According to r2SCAN+U+rVV10, Rb$_2$MnBr$_5$ (space group I4mm, tetragonal) has an E$_{hull}$ of 45 meV per atom and a crystal density of 3.74 g cm⁻³.
According to r2SCAN+rVV10, RbAgPtCl$_6$ (space group P312, trigonal) has an E$_{hull}$ of 87 meV per atom, a crystal binding energy relative to isolated atoms of 3.05 eV atom⁻¹, a crystal density of 3.75 g cm⁻³ and a formation energy with SOC of -1.056 eV atom⁻¹.
At the r²SCAN level, PaO(AsO$_4$) (space group C2/c, monoclinic) shows an E$_{hull}$ of 0.0 meV per atom, a crystal binding energy relative to isolated atoms of 5.94 eV atom⁻¹, a crystal density of 5.46 g cm⁻³ and a formation energy with SOC of -2.608 eV atom⁻¹.
At the r2SCAN+U level, CoTaO₄ (space group C2/m) shows an E$_{hull}$ of 66 meV per atom, a crystal density of 7.16 g cm⁻³ and a formation energy with SOC of -2.306 eV atom⁻¹.
At the r2SCAN+rVV10 level, C$_9$H$_{10}$Br$_2$N$_2$O$_3$ (space group P-1, triclinic) shows an E$_{hull}$ of 271 meV per atom, a crystal binding energy relative to isolated atoms of 4.67 eV atom⁻¹ and a crystal density of 2.07 g cm⁻³.
At the r2SCAN+U level, GeVO$_4$ (space group I-4, tetragonal) shows an E$_{hull}$ of 154 meV per atom and a crystal density of 2.91 g cm⁻³.
According to r2SCAN+U+rVV10, Tl$_3$Fe$_2$I$_8$ (space group P1, triclinic) has an E$_{hull}$ of 66 meV per atom, a crystal density of 5.56 g cm⁻³ and a formation energy with SOC of -0.430 eV atom⁻¹.
At the r²SCAN level, Mg2ScSbO6 (space group R3) shows an E$_{hull}$ of 0.0 meV per atom, a crystal binding energy relative to isolated atoms of 5.45 eV atom⁻¹, a crystal density of 4.71 g cm⁻³ and a formation energy with SOC of -2.745 eV atom⁻¹.
According to r²SCAN, HgZn(AsO$_4$)(OH) (space group Pnma, orthorhombic) has an E$_{hull}$ of 0.0 meV per atom, a crystal binding energy relative to isolated atoms of 3.59 eV atom⁻¹, a crystal density of 6.68 g cm⁻³ and a formation energy with SOC of -1.215 eV atom⁻¹.
When AgSbS2 (miargyrite, C2/c) is measured, the density is 5.25 g/cm³. When AgSbS2 (phase not stated) is measured, the formation enthalpy is -103 kJ/mol (298 K, EMF). At the r²SCAN level, AgSbS$_2$ (space group P2/c, monoclinic) shows an E$_{hull}$ of 32 meV per atom, a crystal binding energy relative to isolated atoms of 3.06 eV atom⁻¹, a crystal density of 5.45 g cm⁻³ and a formation energy with SOC of -0.225 eV atom⁻¹.
At the r²SCAN level, Ba$_2$SrCaO$_4$ (space group P2/m, monoclinic) shows an E$_{hull}$ of 72 meV per atom, a crystal binding energy relative to isolated atoms of 5.27 eV atom⁻¹ and a crystal density of 5.30 g cm⁻³.
According to r²SCAN, RaCe$_2$MnS$_5$ (space group I4/mcm, tetragonal) has an E$_{hull}$ of 0.0 meV per atom, a crystal binding energy relative to isolated atoms of 5.19 eV atom⁻¹, a crystal density of 5.41 g cm⁻³ and a formation energy with SOC of -2.145 eV atom⁻¹.
At the r²SCAN level, LiCdPS4 (space group I-4) shows an E$_{hull}$ of 0.0 meV per atom, a crystal binding energy relative to isolated atoms of 3.30 eV atom⁻¹ and a crystal density of 2.80 g cm⁻³.
According to r²SCAN, Ca$_3$CoN$_3$ (space group P6$_3$/m, hexagonal) has an E$_{hull}$ of 0.0 meV per atom, a crystal binding energy relative to isolated atoms of 4.47 eV atom⁻¹ and a crystal density of 3.33 g cm⁻³.
At the r²SCAN level, LiCaPaF$_8$ (space group I-4, tetragonal) shows an E$_{hull}$ of 0.0 meV per atom, a crystal binding energy relative to isolated atoms of 5.50 eV atom⁻¹, a crystal density of 4.74 g cm⁻³ and a formation energy with SOC of -3.961 eV atom⁻¹.
According to r2SCAN+U, KPuVCl6 (space group P-31c) has an E$_{hull}$ of 29 meV per atom and a crystal density of 3.33 g cm⁻³.